* Tl₂Ba₂CuO₆ (thallium barium copper oxide) in I4/mmm: r2SCAN meta-GGA magnetic moment 0.00 μB/formula unit
* Heusler Fe₂MnSi: optB86b-vdW (remark: in its own antiferromagnetic order) total spin moment 0.00 μB per formula unit
* Na4PaNp3N8 in R-3m: r2SCAN meta-GGA magnetic moment 6.00 μB/formula unit
* Fe₂PtCo₆ intermetallic in C2/m: r2SCAN meta-GGA (remark: another spin order may be lower) net moment per formula unit 17.10 μB
* Ni₃Cu₇ intermetallic in R3̄m: r2SCAN meta-GGA (remark: the magnetic order is undecided) total magnetic moment per formula unit 0.00 μB
* Mn₂GaAl intermetallic in Pmmm: PW91 (remark: other calculations of this phase find no net moment) total spin moment 4.99 μB/formula unit
* Cu₂MgV₂O₈ (copper magnesium vanadium oxide) in C2/m: r2SCAN+U net moment 0.00 μB/formula unit
* Ti₄CN₃ in R3̄m: r2SCAN meta-GGA magnetic moment 0.00 μB/formula unit